stannite CuZn2InS4, hole carriers by HSE06 with spin–orbit coupling => Seebeck coefficient at 900 K (doping 1e+18 per cm³) 753 μV/K, Seebeck coefficient at 900 K (doping 1e+19 per cm³) 555 μV/K, Seebeck coefficient at 900 K (doping 1e+20 per cm³) 359 μV/K, Seebeck coefficient at 900 K (doping 1e+21 per cm³) 176 μV/K
anatase TiO2 (space group I4_1/amd), hole carriers by HSE06 with spin–orbit coupling => Seebeck coefficient at 900 K (doping 1e+18 per cm³) 848 μV/K, Seebeck coefficient at 900 K (doping 1e+19 per cm³) 649 μV/K, Seebeck coefficient at 900 K (doping 1e+20 per cm³) 452 μV/K, Seebeck coefficient at 900 K (doping 1e+21 per cm³) 261 μV/K
tetragonal VN (space group I4_1md), n-type carriers by HSE06 with spin–orbit coupling => Seebeck coefficient at 900 K (doping 1e+18 per cm³) 104 μV/K, Seebeck coefficient at 900 K (doping 1e+19 per cm³) 27 μV/K, Seebeck coefficient at 900 K (doping 1e+20 per cm³) -313 μV/K, Seebeck coefficient at 900 K (doping 1e+21 per cm³) -200 μV/K
monoclinic Cu(NH3)2Br (space group C2/c), hole carriers by HSE06 with spin–orbit coupling => Seebeck coefficient at 900 K (doping 1e+18 per cm³) 710 μV/K, Seebeck coefficient at 900 K (doping 1e+19 per cm³) 512 μV/K, Seebeck coefficient at 900 K (doping 1e+20 per cm³) 314 μV/K, Seebeck coefficient at 900 K (doping 1e+21 per cm³) 124 μV/K
triclinic Y4Ti3O12 (space group P-1), hole carriers by HSE06 with spin–orbit coupling => Seebeck coefficient at 900 K (doping 1e+18 per cm³) 762 μV/K, Seebeck coefficient at 900 K (doping 1e+19 per cm³) 564 μV/K, Seebeck coefficient at 900 K (doping 1e+20 per cm³) 366 μV/K, Seebeck coefficient at 900 K (doping 1e+21 per cm³) 168 μV/K
rock-salt CdS (space group Fm-3m), holes by HSE06 with spin–orbit coupling => Seebeck coefficient at 900 K (doping 1e+18 per cm³) 780 μV/K, Seebeck coefficient at 900 K (doping 1e+19 per cm³) 634 μV/K, Seebeck coefficient at 900 K (doping 1e+20 per cm³) 436 μV/K, Seebeck coefficient at 900 K (doping 1e+21 per cm³) 238 μV/K
monoclinic Sr6Y2Ga4O15 (space group C2), n-type carriers by r²SCAN with spin–orbit coupling => Seebeck coefficient at 900 K (doping 1e+18 per cm³) -527 μV/K, Seebeck coefficient at 900 K (doping 1e+19 per cm³) -331 μV/K, Seebeck coefficient at 900 K (doping 1e+20 per cm³) -150 μV/K
La2SiO5 (space group C2/c), holes by r²SCAN with spin–orbit coupling (remark: The holes are so heavy that they may hop rather than move in bands, which the calculation assumes) => Seebeck coefficient at 900 K (doping 1e+18 per cm³) 832 μV/K, Seebeck coefficient at 900 K (doping 1e+19 per cm³) 634 μV/K, Seebeck coefficient at 900 K (doping 1e+20 per cm³) 435 μV/K, Seebeck coefficient at 900 K (doping 1e+21 per cm³) 239 μV/K
ZnZrO3 (space group R-3c), electrons by r²SCAN with spin–orbit coupling => Seebeck coefficient at 900 K (doping 1e+18 per cm³) -568 μV/K, Seebeck coefficient at 900 K (doping 1e+19 per cm³) -372 μV/K, Seebeck coefficient at 900 K (doping 1e+20 per cm³) -195 μV/K, Seebeck coefficient at 900 K (doping 1e+21 per cm³) -126 μV/K
monoclinic TbO(OH) (space group P2_1/m), hole carriers by HSE06 => Seebeck coefficient at 900 K (doping 1e+18 per cm³) 747 μV/K, Seebeck coefficient at 900 K (doping 1e+19 per cm³) 549 μV/K, Seebeck coefficient at 900 K (doping 1e+20 per cm³) 353 μV/K, Seebeck coefficient at 900 K (doping 1e+21 per cm³) 177 μV/K
LaY2TaO7 (space group Cmcm), electrons by r²SCAN with spin–orbit coupling => Seebeck coefficient at 900 K (doping 1e+18 per cm³) -743 μV/K, Seebeck coefficient at 900 K (doping 1e+19 per cm³) -544 μV/K, Seebeck coefficient at 900 K (doping 1e+20 per cm³) -346 μV/K, Seebeck coefficient at 900 K (doping 1e+21 per cm³) -152 μV/K
AgPF6 (space group Fm-3m), holes by r²SCAN with spin–orbit coupling (remark: The holes are so heavy that they may hop rather than move in bands, which the calculation assumes) => Seebeck coefficient at 900 K (doping 1e+18 per cm³) 884 μV/K, Seebeck coefficient at 900 K (doping 1e+19 per cm³) 686 μV/K, Seebeck coefficient at 900 K (doping 1e+20 per cm³) 487 μV/K, Seebeck coefficient at 900 K (doping 1e+21 per cm³) 287 μV/K
cubic perovskite RbHgF3 (space group Pm-3m), hole carriers by r²SCAN with spin–orbit coupling (remark: The undoped crystal's own electrons and holes change the coefficient by 10 μV/K or more up to 10¹⁸ per cm³ at 900 K, and the second set's often at heavier doping and lower temperature too. Those values hang on the gap, and on giving electrons and holes the same relaxation time. r2SCAN usually makes a gap too narrow. HSE06 gives these bands a gap of 2.21 eV) => Seebeck coefficient at 900 K (doping 1e+18 per cm³) 561 μV/K, Seebeck coefficient at 900 K (doping 1e+19 per cm³) 569 μV/K, Seebeck coefficient at 900 K (doping 1e+20 per cm³) 373 μV/K, Seebeck coefficient at 900 K (doping 1e+21 per cm³) 175 μV/K
SiS (space group Cmc21), electrons by r²SCAN with spin–orbit coupling (remark: The undoped crystal's own electrons and holes change the coefficient by 10 μV/K or more up to 10¹⁹ per cm³ at 600 K and up to 10¹⁹ at 900 K, and the second set's often at heavier doping and lower temperature too. Those values hang on the gap, and on giving electrons and holes the same relaxation time. r2SCAN usually makes a gap too narrow. HSE06 gives these bands a gap of 0.83 eV) => Seebeck coefficient at 900 K (doping 1e+18 per cm³) -87 μV/K, Seebeck coefficient at 900 K (doping 1e+19 per cm³) -200 μV/K, Seebeck coefficient at 900 K (doping 1e+20 per cm³) -188 μV/K
orthorhombic ScTaIr2Sb2 (space group Pmn2_1), n-type carriers by HSE06 with spin–orbit coupling => Seebeck coefficient at 900 K (doping 1e+18 per cm³) -594 μV/K, Seebeck coefficient at 900 K (doping 1e+19 per cm³) -407 μV/K, Seebeck coefficient at 900 K (doping 1e+20 per cm³) -223 μV/K, Seebeck coefficient at 900 K (doping 1e+21 per cm³) -88 μV/K
monoclinic Sr2Zn3(PO4)2(TeO3)2 (space group P2_1/c), n-type carriers by HSE06 with spin–orbit coupling => Seebeck coefficient at 900 K (doping 1e+18 per cm³) -685 μV/K, Seebeck coefficient at 900 K (doping 1e+19 per cm³) -487 μV/K, Seebeck coefficient at 900 K (doping 1e+20 per cm³) -291 μV/K, Seebeck coefficient at 900 K (doping 1e+21 per cm³) -110 μV/K